Computed values

Crystal  Functional  Cell volume V (4 atoms) [Å³]
fcc nickel  r²SCANh  42.08